{"compound": "MgSnAsP", "space_group": "I212121", "system": "at 300 K", "method": "r²SCAN+rVV10", "third-order force as a percentage of the second-order force for classical thermal displacements": 19, "percent 4-phonon contribution to τ⁻¹ of heat-carrying phonons": 9, "coherences' conductivity κ_C as a percentage of total lattice thermal conductivity": 1}